We ran r2SCAN+rVV10 on ZnSi3As2 (P-3m1) and found that its cell volume (Z = 2) is 252.8 Å³.
We ran PBEsol on zinc-blende InP and found that its volume of the unit cell is 203.2 Å³ and its number of atoms in the cell is 8.
When LaLuAl2O6 (R32) is calculated with LDA, the volume of the conventional unit cell (hexagonal axes) is 302.1 Å³ and the number of atoms in the cell is 30.
When Gd4Ir7Si6 (Im-3m) is calculated with PBE, the volume of the conventional unit cell is 578.3 Å³ and the number of formula units Z is 2.
When Mo4GaSe8 (F-43m) is calculated with PET-OMat-S (machine-learned potential), the unit-cell volume is 1086 Å³ and the number of formula units Z is 4.
We ran LDA on In2Al2P3As (R3m) and found that its cell volume (hexagonal axes, 24 atoms) is 551.6 Å³.
When Mo5B2P (I4/mcm) is calculated with r2SCAN, the volume of the unit cell is 395.5 Å³ and the number of formula units Z is 4.
When rutile GeO2 (P42/mnm) is calculated with PBEsol, the volume of the conventional unit cell is 56.62 Å³ and the number of atoms in the cell is 6.
We ran CHGNet 0.3.0+D3(BJ) (machine-learned potential) on zinc-blende GaP and found that its conventional cell volume is 161.2 Å³ and its number of formula units Z is 4.
When ScIn2GaN4 (Cm) is calculated with SevenNet-0 (machine-learned potential), the volume of the unit cell (16 atoms) is 233.4 Å³.
We ran r2SCAN+D3(BJ) on Ta2CSb2 (R-3m) and found that its cell volume V (hexagonal axes, Z = 3) is 291.0 Å³.
We ran CHGNet 0.3.0 (machine-learned potential) on Ni3Sn-type MoRh3 and found that its volume of the conventional unit cell is 115.8 Å³ and its number of atoms in the cell is 8.
We ran r2SCAN on Zn3InGaO6 (R3m) and found that its cell volume V (hexagonal axes) is 387.4 Å³ and its number of formula units Z is 3.
We ran PET-OMAD-S+D3(BJ) (machine-learned potential) on Al2S3 (R-3) and found that its volume of the unit cell (hexagonal axes) is 506.0 Å³ and its number of formula units Z is 6.
When YZnSn2 (P4/nmm) is calculated with PET-OMAD-S (machine-learned potential), the volume of the conventional unit cell is 178.9 Å³, the number of atoms in the cell is 8 and the volume per atom is 22.36 Å³.
We ran SevenNet-l3i5 (machine-learned potential) on NbV3O8 (Pm) and found that its unit cell volume is 145.6 Å³ and its number of atoms in the cell is 12.